Calculated properties

Within r2SCANh, CsCuS3Zr (No. 63) is found to have a unit cell volume of 577.7 Å³ and a number of atoms in the cell of 24.
Cr2CuNaSe4 (No. 160) was studied in r2SCAN+rVV10, where its unit cell volume (hexagonal axes, 24 atoms) equals 471.1 Å³.
Within r²SCAN, AlGa3IrSr (No. 51) is found to have a unit cell volume of 233.8 Å³ and a number of formula units Z of 2.
Within r2SCAN+U, CaV2O4 (Fddd) is found to have a unit cell volume (Z = 8) of 672.6 Å³.
As3BiTl4 (No. 38) was studied in AM05, where its unit cell volume equals 530.0 Å³, its number of formula units Z equals 2 and its volume per atom equals 33.13 Å³.
C12H6CdF2N2O4 (No. 15) was studied in r2SCAN+rVV10, where its unit cell volume equals 1110 Å³, its number of atoms in the cell equals 108 and its volume per atom equals 10.28 Å³.
Within r²SCAN, A15 SiV3 (No. 223) is found to have a unit cell volume of 102.7 Å³ and a number of atoms in the cell of 8.
Within vdW-DF3-opt2, Ga2S4Sr (No. 82) is found to have a unit cell volume of 333.2 Å³ and a number of atoms in the cell of 14.
Bi2Te3 (No. 160) was studied in rVV10, where its unit cell volume (hexagonal axes, Z = 3) equals 549.1 Å³.
OZr3 (No. 155) was studied in r²SCAN, where its unit cell volume (hexagonal axes) equals 862.6 Å³ and its number of formula units Z equals 12.
Within PET-MAD-S 1.6 (machine-learned potential), IrRhSiZn (No. 216) is found to have a unit cell volume (Z = 4) of 206.9 Å³ and a volume per atom of 12.93 Å³.
SSeTa2Te6W2 (No. 6) was studied in WC, where its unit cell volume equals 289.5 Å³ and its number of atoms in the cell equals 12.
Within HSEsol, As4ReRh3 (No. 6) is found to have a unit cell volume (Z = 1) of 119.8 Å³.
LiNaSe6Ta2 (No. 65) was studied in r²SCAN, where its unit cell volume equals 467.4 Å³ and its number of formula units Z equals 2.
Within MACE-MPA-0 (machine-learned potential), MnSi4V (No. 12) is found to have a unit cell volume of 144.5 Å³ and a number of formula units Z of 2.
Within mBEEF, LaRuIrB2 (I-4m2) is found to have a unit cell volume of 155.0 Å³ and a number of formula units Z of 2.
Within r2SCAN+U, CuCd2F6 (P42/mnm) is found to have a unit cell volume of 247.7 Å³, a number of atoms in the cell of 18 and a volume per atom of 13.76 Å³.
Ga3GeLa2Pt4 (No. 115) was studied in r²SCAN, where its unit cell volume equals 195.1 Å³ and its number of formula units Z equals 1.
Within r2SCAN+U+rVV10, Cl10Ni3Tl4 (No. 139) is found to have a unit cell volume of 803.8 Å³, a number of atoms in the cell of 34 and a volume per atom of 23.64 Å³.
Within r2SCAN+rVV10, CrMg2N3 (No. 36) is found to have a unit cell volume (24 atoms) of 273.4 Å³ and a volume per atom of 11.39 Å³.
TaNiB (Cmcm) was studied in r²SCAN, where its unit cell volume (Z = 4) equals 131.7 Å³ and its volume per atom equals 10.98 Å³.
Within PBEsol, Zn2TeSe (R-3m) is found to have a unit cell volume (hexagonal axes) of 246.1 Å³, a number of formula units Z of 3 and a volume per atom of 20.51 Å³.
Rb2Sn2AsBi (P3m1) was studied in r²SCAN, where its unit cell volume (Z = 1) equals 224.8 Å³ and its volume per atom equals 37.47 Å³.
Within vdW-DF-C09, Al2LaNi (No. 63) is found to have a unit cell volume (16 atoms) of 310.8 Å³.